| Crystal | Space group | System | experiment | Theory | Remark | Result |
|---|---|---|---|---|---|---|
| Zr5Te4(100) [I4/m] contact to YSF(0001) [P6_3/mmc] | - | - | - | r2SCAN+rVV10 with HSE06 band edges | this method failed a lab check: a barrier's change between two metals on one substrate | n-type SBH 0.367 eV; p-type SBH 3.17 eV |
| Ir4LaCa | #216 | - | - | r2SCAN | - | total DOS at the Fermi energy calculated with SOC 0.95 per eV per atom; E_coh with spin-orbit coupling 5.91 eV/atom |
| YTbO2Te | #11 | - | - | r2SCAN | - | electron DOS effective mass 1.1 m_0; effective conduction band density of states (300 K) 3.1e+19 per cm³; ΔE to next CB 0.00 eV; effective mass of a hole (m*_h) 0.58 m_0; m_h* (DOS) 2.1 m_0; hole effective density of states (Nv) at room temperature 7.8e+19 per cm³ |
| a-GeO2-PbO-Al2O3 (38.7 mol% PbO and 7.5 mol% Al2O3, balance GeO2) | - | - | - | r2SCAN+rVV10 | a learned potential made the glass | mass per unit volume 5.69 g/cc |
| RuO2(101) [P4_2/mnm] covered by Mg(OH)2(0001) [P-3m1] | - | - | - | r2SCAN+rVV10 | an idealized interface; this method failed its lab check | inverse interface capacitance 1/C_i (ions frozen) 3.6 m²/F; additional equivalent oxide thickness (EOT) with clamped ions 1.2 angstrom |
| ferroelectric lithium tantalate | #161 | - | smallest direct gap 4.9 eV (298 K), band gap 4.7 eV | HSE06 | - | calculated minimum direct band gap 5.45 eV; calculated electronic band gap E_g with SOC included 5.31 eV; calculated minimum vertical band gap in the presence of SOC 5.33 eV |
| Ga3Mn2V4C3 | #15 | - | - | r2SCAN | - | enthalpy of formation -0.44 eV/atom |
| Pt3DyB | #99 | - | - | r2SCAN with spin–orbit coupling | The undoped crystal's own electrons and holes change the coefficient by 10 μV/K or more up to 10²¹ per cm³ at 300 K, up to 10²¹ at 600 K and up to 10²¹ at 900 K, and the second set's often at heavier doping and lower temperature too. Those values, of which some even have their sign reversed, hang on the overlap, and on giving electrons and holes the same relaxation time. r2SCAN can close a real gap. In the DFT code and without spin-orbit coupling, HSE06 gives these bands no gap | undoped Seebeck coefficient at room temperature in the density-of-states scattering model -5 μV/K; undoped Seebeck coefficient at 600 K in the density-of-states scattering model -4 μV/K; undoped Seebeck coefficient at 900 K in the density-of-states scattering model -4 μV/K |
| LaNaGeO4 | #129 | in the NaLaHfO4 lattice | - | r2SCAN | - | lowest ω_opt(Γ) (< 0 if imaginary) -68.72 cm⁻¹ |
| ZnCo2O5 | #12 | - | - | r2SCAN | - | enthalpy of formation -1.15 eV/atom |
| La3SiN | #62 | - | - | r2SCAN+rVV10 | - | imaginary part of the interband dielectric function at 0.5 eV 48; imaginary part of the interband dielectric function at 0.75 eV 24; imaginary part of the interband dielectric function at 1 eV 17; imaginary part of the interband dielectric function at 1.25 eV 16; imaginary part of the interband dielectric function at 1.5 eV 16; imaginary part of the interband dielectric function at 2 eV 15 |
| ZnPtBa2 | #38 | - | - | r2SCAN | - | reflectance at 450 nm 39 %; reflectance at 550 nm 43 %; reflectance at 633 nm 57 %; reflectance at 650 nm 57 % |
| AgMgCsTe2 | #119 | - | - | LDA | - | enthalpy of formation -0.84 eV/atom |
| WIn6O12 | #148 | point defect F_O, 18f (0.02, 0.18, 0.88) | - | r2SCAN with HSE06 band edges | further charges may be stable | (+1/0) CTL above the VBM 3.49 eV; (+1/0) CTL below the CBM 0.21 eV |
| Bi2Sc2Ca2S | #139 | - | - | r2SCAN+rVV10 | - | theoretical density 5.40 g/cc |
| SnPtSe | #29 | point defect P_Se, growth conditions giving the lowest defect formation energy | - | r2SCAN with HSE06 band edges | - | E_f(q = 0, E_F = E_VBM) 1.19 eV; E_f(q = -1, E_F = E_VBM) 1.20 eV |
| B1 potassium chloride | - | holes | - | r2SCAN with spin–orbit coupling | - | Seebeck coefficient S at T = 600 K and doping concentration 1e+18 cm⁻³ 819 μV/K; Seebeck coefficient S at T = 600 K and doping concentration 1e+19 cm⁻³ 621 μV/K; Seebeck coefficient S at T = 600 K and doping concentration 1e+20 cm⁻³ 424 μV/K; Seebeck coefficient S at T = 600 K and doping concentration 1e+21 cm⁻³ 238 μV/K |
| AlHgSeI | #156 | - | - | r2SCAN | - | lowest ω_opt(Γ) (< 0 if imaginary) 16.92 cm⁻¹ |
| alpha-quartz silica | #154 | B_Si-B_Si associate | - | r2SCAN | the host may rearrange around B_Si–B_Si(0) | pair binding energy (energy cost of separating the pair) for B_Si^0 + B_Si^0 ⇌ (B_Si–B_Si)^0 1.63 eV |
| Bi3Zn2Sr2 | #63 | - | - | r2SCAN+rVV10 | - | maximum ρλ over the transport axes 294 ×10⁻¹⁶ Ω m² |
| ZnAuCa3 | #12 | - | - | r2SCAN | - | visible transmittance T_vis at a film thickness of 10 nm 51 %; hyperbolic bandwidth 0.00 eV; average interband contribution to Im(ε) in the 800–2500 nm range 35 |
| AlIn5Sb6 | #115 | neutral point defect V_Sb (site 3 of 3), simulation box of 24 atoms | - | LDA | - | calculated energy separation between the highest filled and lowest empty states 0.000 eV |
| IrCaP | #198 | - | - | r2SCAN | - | optical dielectric constant (real part, 633 nm) 7.3; absorptive part ε_2 of the complex permittivity for 633 nm light 17 |
| CuNi4Co2 | #166 | - | - | r2SCAN | - | bulk modulus 211 GPa |
| InDy4Se3 | #139 | - | - | r2SCAN+rVV10 | - | volume per atom 24.8 Å³ per atom |
| PdMnTeO6 | #163 | - | - | r2SCAN+U | - | electron DOS effective mass 8.6 m_0; effective conduction band density of states (300 K) 6.4e+20 per cm³; separation between the lowest conduction band and the next one of the same spin 0.00 eV; effective mass of a hole (m*_h) 4.5 m_0; m_h* (DOS) 5.2 m_0; hole effective density of states (Nv) at room temperature 3e+20 per cm³ |
| Fe2Ti3SbP6O24 | #1 | - | - | r2SCAN+U | - | electron DOS effective mass 24 m_0; effective conduction band density of states (300 K) 2.9e+21 per cm³; separation between the lowest conduction band and the next one of the same spin 0.08 eV; opposite-spin CB edge relative to the overall CB minimum 0.01 eV; m_h* (DOS) 14 m_0; hole effective density of states (Nv) at room temperature 1.3e+21 per cm³ |
| W(110)/fluorite-structured CaF2(111) stack | - | - | - | r2SCAN+rVV10 | this method failed a lab check: a work of adhesion's change between two substrates | ideal work of separation (W_sep) 0.600 J/m2; interfacial work of adhesion (bounded above by 2γ of the metal) 0.599 J/m2; equilibrium wetting angle θ_eq 148 deg |
| DyNbO4 | I41/a | - | - | r2SCAN | - | basal-plane hole effective mass 2.4 m_0; effective hole mass along the crystallographic c axis 4.1 m_0 |
| NpCdF6 | #225 | - | - | r2SCAN+U | - | hull distance 61 meV per atom; theoretical density 4.55 g/cc |
| ZrTiTe3 | P21/m | - | - | r2SCAN+rVV10 | - | normalized volume derivative of the magnetic moment, (V/M)(dM/dV) 1.88; bulk modulus (K) 49.3 GPa |
| Pt3La2 | #64 | - | - | r2SCAN | - | free-carrier plasma energy without interband screening 2.28 eV; lowest of the three principal unscreened plasma energies 1.99 eV; lowest plasmon excitation energy 11.28 eV; solar absorptance of an opaque sample 47 %; visible transmittance T_vis at a film thickness of 10 nm 26 %; hyperbolic bandwidth 0.00 eV |